DFT results

Au4AgCa5 (space group P4/mmm, #123)
functional: r²SCAN
C11: 75.4 GPa
C12: 40.5 GPa
C13: 39.9 GPa
C33: 74.5 GPa
C44: 22.2 GPa
C66: 22.1 GPa